HSE06 hybrid DFT run on Li2ZrCoCu2Al3 (#38) finished: average DOS within approximately ±0.4 eV of the Fermi level = 0.405 states/eV per atom
DFT (PBEsol) run on NiSi2 (#225), +3.6% biaxial strain in the (111) plane finished: lowest zone-center optical phonon frequency (negative if imaginary) = 260.6 cm^-1, phonon-limited basal-plane resistivity at 300 K = 11.79 uOhm cm, phonon-induced electrical resistivity in the c direction at 300 K = 13.64 uOhm cm, dimensionless electron–phonon coupling λ_el-ph = 0.331, mean free path of electrons at 300 K = 10.97 nm; vs observed: unstrained NiSi2 (Fm-3m): resistivity 50 μΩ cm (approximate value, silicide formed at 750 C), resistivity 50 μΩ cm (approximate)
r2SCAN meta-GGA run on Pt9Si (#51) finished: theoretical VBM–CBM gap = 0.00 eV
r²SCAN with spin–orbit coupling run on Fe2CoPd3 (#65) finished: Co orbital magnetic moment (spin quantization axis along a) = 0.088 μ_B, m_orb(Co) for M ∥ b = 0.087 μ_B
r2SCAN meta-GGA run on CuCNSe (#186) finished: atomic volume = 19.6 Å³/atom
HSE06 hybrid DFT run on CoAlGe (#129), -1% biaxial strain in the (110) plane finished: atomic volume = 14.0 Å³/atom
r2SCAN meta-GGA run on LaNiCu2 (#2) finished: Ni NQCC (absolute value) = 26.7 MHz, max. NQR freq. (Ni) = 13.7 MHz
DFT (PBEsol) run on LaMn2Si2 (#139) finished: current-weighted average electron MFP ⟨ℓ⟩ at 300 K = 0.81 nm, magnitude of the current spin polarization = 0.0 %
HISS run on C4H6Cl10Ge4 (#2) finished: theoretical VBM–CBM gap = 5.96 eV
r²SCAN+U run on Mn17Fe13O40 (P-1) finished: crystallographic density D_x = 4.90 g/cc, E_hull (compound itself excluded from the hull) = 11 meV/atom
r2SCAN meta-GGA run on Sr2ScO3 (Immm) finished: bulk modulus B = 97 GPa
DD-RSH-CAM run on YNbO4 (#12), missing oxygen atom (v_{O}), site 4i at 0.13 0 0.97 (remark: further charges may be stable; By its imaginary polar vibration the perfect crystal would distort at 0 K, and these numbers are for the undistorted form) finished: (0/2+) thermodynamic transition level above the valence band edge = 5.07 eV, (0/2+) thermodynamic transition level below the conduction band edge = 1.30 eV
r2SCAN meta-GGA run on Ti8AlGa5 (C2/m) finished: atomic volume = 15.6 Å³/atom
r2SCAN meta-GGA run on MgSnN2 (#122) (remark: signs depend on the cell's orientation) finished: frequency-doubling coefficient d14 = 6.04 pm/V
HSE06 with spin–orbit coupling run on Si0.5Ge0.5/Si0.875Sn0.125 on Si0.5Ge0.5(001) finished: ΔE_c (Si0.875Sn0.125 relative to Si0.5Ge0.5) = -0.161 eV, ΔE_v (Si0.5Ge0.5 relative to Si0.875Sn0.125) = 0.037 eV, theoretical band gap E_g of Si0.5Ge0.5 = 0.968 eV, theoretical band gap E_g of Si0.875Sn0.125 = 0.844 eV
DFT (PBEsol) run on ordered KCuS0.5Se0.5 (#38) finished: lowest zone-center optical phonon frequency (negative if imaginary) = 32.84 cm^-1, direction-averaged optical dielectric constant = 4.806, direction-averaged n(0) = 2.192
r2SCAN meta-GGA run on KLi2BO3 (Pnma) finished: average frequency weighted by the K partial VDOS = 121 cm^-1, average frequency weighted by the Li partial VDOS = 453 cm^-1, average frequency weighted by the B partial VDOS = 899 cm^-1, average frequency weighted by the O partial VDOS = 449 cm^-1
r2SCAN meta-GGA run on Hf2ZrS (#63) finished: interband contribution to ε_2 at 3 eV = 16, interband contribution to ε_2 at 5 eV = 8.7
TASK run on chalcopyrite CuInS2 (#122), on the r2SCAN structure finished: theoretical VBM–CBM gap = 0.97 eV; vs observed: band gap 1.55 eV (chalcopyrite)
DFT (PBEsol) run on CsRb2ReO4 (I-4), +2.4% biaxial strain in the (001) plane, other dimensions held finished: lowest zone-center optical phonon frequency (negative if imaginary) = 47.96 cm^-1, direction-averaged optical dielectric constant = 3.248, direction-averaged n(0) = 1.802, birefringence (n_e − n_o) = -0.032
HSE06 hybrid DFT run on MgRu2O6 (P42/mnm), (100) surface, ending in 2 O over O, from the bulk band edges finished: E_vac − E_VBM = 7.30 eV
r2SCAN meta-GGA run on ordered Ba2Sn0.5Ge0.5 (#15) finished: atomic volume = 45.0 Å³/atom
r²SCAN with HSE06 band edges run on ZnGa2GeN4 (#121), carbon atom occupying a nitrogen lattice site (C_{N}), in equilibrium with the phases into which the crystal would decompose finished: E_form (E_F at midgap) = 2.57 eV
r²SCAN+rVV10 run on La3Au2Sb3 (#194) finished: solar absorptance α_s (opaque) = 53 %, visible transmittance T_vis at a film thickness of 10 nm = 28 %, width of the energy range where the principal components of Re ε differ in sign = 0.00 eV, absorptive part ε_2 of the interband dielectric function averaged from 800 to 2500 nm = 15